DFT results

Crystal	Space group	System	Theory	Volume [Å³/atom]
hafnium aluminum fluoride (HfAl2F8)	C2/m	(010)-plane biaxial strain: -1%	HSE06	13.3